Crystal & Symmetry & Method & Result \\
\hline
KTe & Pbam & r2SCAN+D3(BJ) & unit cell volume (8 atoms) 277.2 Å³; volume per atom 34.65 Å³ \\
bismuth molybdenum oxide (BiMo2O7) & Cmcm & r2SCAN+rVV10 & unit cell volume (Z = 4) 524.8 Å³ \\
Cd2SSe & P3m1 & PBEsol & volume of the conventional unit cell 105.9 Å³; number of atoms in the cell 4; volume per atom 26.49 Å³ \\
L12 Rh3Sc & - & SCAN & cell volume V 58.52 Å³; number of atoms in the cell 4 \\
Ag3In intermetallic & Fm-3m & r²SCAN & unit cell volume 294.2 Å³; number of formula units Z 4; volume per atom 18.39 Å³ \\
Ga4S2SeTe & Cm & PET-OMat-S+D3(BJ) (machine-learned potential) & volume of the conventional unit cell 395.9 Å³; number of atoms in the cell 16 \\
niobium aluminum nitride (Nb3AlN) & Cmcm & r²SCAN & cell volume V 293.6 Å³; number of formula units Z 4 \\
ZnSc2SnN4 & Pm & r²SCAN & unit cell volume (Z = 1) 112.2 Å³ \\
PbSi5Ge4C2 & Cm & PBEsol & volume of the conventional unit cell 444.4 Å³; number of atoms in the cell 24 \\
lead tin selenide (PbSn2Se3) & C2/m & PET-OMAD-S (machine-learned potential) & cell volume V 324.3 Å³; number of atoms in the cell 12 \\
Co5PtAl6 intermetallic & Cmmm & r²SCAN & cell volume V 287.5 Å³; number of atoms in the cell 24 \\
tungsten molybdenum tin carbide (W2MoSnC4) & P3m1 & PBEsol & unit-cell volume 103.9 Å³; number of atoms in the cell 8 \\
HNi3O4 & C2/m & r2SCAN+U & unit cell volume (32 atoms) 286.7 Å³ \\
lead germanide (PbGe9) & Imm2 & PBE & conventional cell volume (Z = 2) 512.2 Å³ \\
CsCaSbCl6 & P312 & PET-OMat-S (machine-learned potential) & unit cell volume 341.3 Å³; number of atoms in the cell 9 \\
V5CrRu4 & P4/mmm & optB88-vdW & cell volume V 133.6 Å³; number of formula units Z 1 \\
Ba3Sn6As4S15 & R3m & r2SCAN+rVV10 & unit cell volume (hexagonal axes, 84 atoms) 2211 Å³ \\
PdPt2 intermetallic & I4/mmm & r²SCAN & conventional cell volume (Z = 2) 90.96 Å³; volume per atom 15.16 Å³ \\
C14H9CuN6S & P-1 & r2SCAN+rVV10 & unit cell volume (62 atoms) 642.3 Å³ \\
lead platinum oxide (PbPtO4) & P2/m & PBEsol & unit cell volume (Z = 1) 74.07 Å³ \\
boron monophosphide (BP) & P-6m2 & r²SCAN & unit cell volume (2 atoms) 20.76 Å³; volume per atom 10.38 Å³ \\
AgAu2Zn intermetallic & Imm2 & r²SCAN & volume of the conventional unit cell (8 atoms) 132.9 Å³; volume per atom 16.61 Å³ \\
ytterbium tetraboride (YbB4) & P4/mbm & r²SCAN & conventional cell volume (Z = 4) 201.0 Å³ \\
AsIn4P2Sb & P3m1 & HSE06 & unit cell volume (8 atoms) 228.4 Å³ \\